Au1 Ba4 (space group No. 221) / DFT (r2SCAN) / distance to the convex hull: 13 meV atom⁻¹ / E_coh: 2.65 eV per atom / DOS(EF): 0.60 per eV per atom / band value of the electronic specific heat coefficient: 7.05 mJ/(mol K²) / mass per unit volume: 4.37 g/cm3 / formation energy per atom including spin-orbit coupling: -0.333 eV per atom
Ti3CrMn4 (space group P4/mmm) / DFT (r2SCAN) / distance to the convex hull: 15 meV atom⁻¹ / E_coh: 3.91 eV per atom / DOS(EF): 0.76 per eV per atom / band value of the electronic specific heat coefficient: 14.32 mJ/(mol K²) / mass per unit volume: 6.25 g/cm3
Nb2 O9 Sc1 Sr3 (space group No. 164) / DFT (r2SCAN) / distance to the convex hull: 21 meV atom⁻¹ / E_coh: 6.48 eV per atom / DOS(EF): 0.23 per eV per atom / band value of the electronic specific heat coefficient: 8.0 mJ/(mol K²) / mass per unit volume: 5.34 g/cm3
Ga2 Mg2 S3 Te2 (space group No. 164) / r²SCAN+rVV10 / CV at 50 K: 61.2 J/(mol K) / CV at 100 K: 132.3 J/(mol K) / CV at 200 K: 189.9 J/(mol K) / CV at 298 K: 207.0 J/(mol K) / CV at 600 K: 219.6 J/(mol K) / CV at 1000 K: 223.2 J/(mol K)
Ta6 Zn7 (space group No. 166) / DFT (r2SCAN) / CV at 50 K: 90 J/(mol K) / CV at 100 K: 213 J/(mol K) / CV at 200 K: 289 J/(mol K) / CV at 298 K: 307 J/(mol K) / CV at 600 K: 320 J/(mol K) / CV at 1000 K: 322 J/(mol K)
CsCl-type RhGa / PBEsol+DMFT / Sommerfeld parameter γ: 1.632 mJ/(mol K²)
Ca2 Ga1 N1 Sn1 (space group No. 11) / DFT (r2SCAN) / distance to the convex hull: 33 meV atom⁻¹ / E_coh: 3.79 eV per atom / DOS(EF): 0.09 per eV per atom / band value of the electronic specific heat coefficient: 1.05 mJ/(mol K²) / mass per unit volume: 4.20 g/cm3 / formation energy per atom including spin-orbit coupling: -0.784 eV per atom
B1 C1 Sc1 (space group No. 71) / DFT (r2SCAN) / distance to the convex hull: 123 meV atom⁻¹ / E_coh: 6.53 eV per atom / DOS(EF): 0.11 per eV per atom / band value of the electronic specific heat coefficient: 0.75 mJ/(mol K²) / mass per unit volume: 4.17 g/cm3
BaRh2Ga9 (space group P6/mmm) / DFT (r2SCAN) / distance to the convex hull: 17 meV atom⁻¹ / E_coh: 3.69 eV per atom / DOS(EF): 0.15 per eV per atom / band value of the electronic specific heat coefficient: 4.1 mJ/(mol K²) / mass per unit volume: 7.10 g/cm3
Ag3 Cl8 Co2 (space group No. 12) / r²SCAN+U / distance to the convex hull: 52 meV atom⁻¹ / DOS(EF): 0.54 per eV per atom / band value of the electronic specific heat coefficient: 16.4 mJ/(mol K²) / mass per unit volume: 3.93 g/cm3
Ca1 Fe2 O10 P2 (space group No. 70) / r²SCAN+U / distance to the convex hull: 118 meV atom⁻¹ / DOS(EF): 0.03 per eV per atom / band value of the electronic specific heat coefficient: 1.1 mJ/(mol K²) / mass per unit volume: 3.80 g/cm3
Au4 Sc3 Zn2 (space group No. 38) / r²SCAN, quasi-harmonic to first order, at constant pressure, with the electrons' part, if any / heat capacity at constant pressure at room temperature (r2SCAN): 226.8 J/(mol K)